* TiCoSi (F-43m, #216): r²SCAN volume of the unit cell 170.0 Å³, number of atoms in the cell 12
* Zr2TiIr2RhIn3 (Amm2): PET-MAD-S 1.6 (machine-learned potential) volume of the unit cell 327.0 Å³, number of formula units Z 2
* calcite LuBO3 (R-3c): r²SCAN volume of the unit cell (hexagonal axes) 340.5 Å³, number of atoms in the cell 30
* VSb3S6 (P2_1/m, #11): r2SCAN+rVV10 volume of the unit cell 934.0 Å³, number of formula units Z 4
* CsK2AgS2 (Pnnm, #58): r2SCAN+rVV10 volume of the unit cell (Z = 2) 375.1 Å³
* BiTeF (P3m1, #156): SevenNet-0+D3(BJ) (machine-learned potential) (remark: doubtful: it relaxed to a cell whose proportions differ from the given one's by over 8%) volume of the unit cell 73.59 Å³, number of atoms in the cell 3
* Gd2PdAl3 (P63/mmc): r²SCAN volume of the unit cell (12 atoms) 237.4 Å³
* SnGeSi4O12 (C2): MACE-MPA-0+D3(BJ) (machine-learned potential) volume of the unit cell (36 atoms) 487.5 Å³, volume per atom 13.54 Å³